{"compound": "Mg2NiRh", "space_group": "#123", "method": "DFT-r2SCAN", "Re εr at 633 nm wavelength": -9.5, "imaginary part of the dielectric function at 633 nm": 17}
{"compound": "BaMgZn2", "space_group": "#62", "method": "DFT-r2SCAN", "Re εr at 633 nm wavelength": -8.5, "imaginary part of the dielectric function at 633 nm": 15}
{"compound": "YScNiCu", "space_group": "#216", "method": "DFT-r2SCAN", "Re εr at 633 nm wavelength": 0.63, "imaginary part of the dielectric function at 633 nm": 10}
{"compound": "Ti2Co2Ga", "space_group": "#71", "method": "DFT-r2SCAN", "Re εr at 633 nm wavelength": 8.6, "imaginary part of the dielectric function at 633 nm": 31}
{"compound": "La4Ag3Sn", "space_group": "I4/mmm", "method": "DFT-r2SCAN", "Re εr at 633 nm wavelength": -5.2, "imaginary part of the dielectric function at 633 nm": 15}
{"compound": "TiPd6Sn", "space_group": "#123", "method": "DFT-r2SCAN", "Re εr at 633 nm wavelength": 3.8, "imaginary part of the dielectric function at 633 nm": 42}
{"compound": "RuIr2", "space_group": "#139", "method": "DFT-r2SCAN", "Re εr at 633 nm wavelength": -24, "imaginary part of the dielectric function at 633 nm": 41}
{"compound": "MgGa8Al2", "space_group": "P-1", "method": "DFT-r2SCAN", "Re εr at 633 nm wavelength": -53, "imaginary part of the dielectric function at 633 nm": 25}
{"compound": "HfAuGa", "space_group": "#187", "method": "DFT-r2SCAN", "Re εr at 633 nm wavelength": 14, "imaginary part of the dielectric function at 633 nm": 24}
{"compound": "Ca2In9Ga", "space_group": "#123", "method": "DFT-r2SCAN", "Re εr at 633 nm wavelength": -35, "imaginary part of the dielectric function at 633 nm": 17}
{"compound": "Sc5Au3", "space_group": "#193", "method": "DFT-r2SCAN", "Re εr at 633 nm wavelength": -1.7, "imaginary part of the dielectric function at 633 nm": 17}
{"compound": "La2Rh9B6", "space_group": "P6/mmm", "method": "DFT-r2SCAN", "Re εr at 633 nm wavelength": 2.5, "imaginary part of the dielectric function at 633 nm": 18}
{"compound": "TiRhIn", "space_group": "#189", "method": "DFT-r2SCAN", "Re εr at 633 nm wavelength": 2.1, "imaginary part of the dielectric function at 633 nm": 30}
{"compound": "BaPdP2", "space_group": "#38", "method": "r2SCAN+rVV10", "Re εr at 633 nm wavelength": 8.4, "imaginary part of the dielectric function at 633 nm": 7.1}
{"compound": "ZrPd5Au6", "space_group": "#65", "method": "DFT-r2SCAN", "Re εr at 633 nm wavelength": -2.6, "imaginary part of the dielectric function at 633 nm": 24}
{"compound": "delafossite CoPdO2", "method": "r2SCAN+U", "Re εr at 633 nm wavelength": 6.5, "imaginary part of the dielectric function at 633 nm": 5.3}
{"compound": "Bi6AsO12", "space_group": "#148", "method": "DFT-r2SCAN", "Re εr at 633 nm wavelength": 5.2, "imaginary part of the dielectric function at 633 nm": 0.52}
{"compound": "LaScNi2", "space_group": "#166", "method": "DFT-r2SCAN", "Re εr at 633 nm wavelength": -8.5, "imaginary part of the dielectric function at 633 nm": 25}
{"compound": "Sc2FeAuC", "space_group": "#123", "method": "DFT-r2SCAN", "Re εr at 633 nm wavelength": 4.8, "imaginary part of the dielectric function at 633 nm": 15}
{"compound": "Y8BSe3S4", "space_group": "#166", "method": "DFT-r2SCAN", "Re εr at 633 nm wavelength": -2.4, "imaginary part of the dielectric function at 633 nm": 5.3}
{"compound": "Cu5Ge2", "space_group": "#63", "method": "DFT-r2SCAN", "Re εr at 633 nm wavelength": -16, "imaginary part of the dielectric function at 633 nm": 7.8}
{"compound": "Mg4Pt15In", "space_group": "#123", "method": "DFT-r2SCAN", "Re εr at 633 nm wavelength": -4.3, "imaginary part of the dielectric function at 633 nm": 29}
{"compound": "La2Co4GaAl", "space_group": "#164", "method": "DFT-r2SCAN", "Re εr at 633 nm wavelength": -6.8, "imaginary part of the dielectric function at 633 nm": 17}
{"compound": "Hf2TaZn6", "space_group": "P6/mmm", "method": "DFT-r2SCAN", "Re εr at 633 nm wavelength": 2.0, "imaginary part of the dielectric function at 633 nm": 18}